Task: estimate the DFT-PBEsol result for SrLiSeF [P4/nmm].
Answer: volume of the conventional unit cell (Z = 2) 148.9 Å³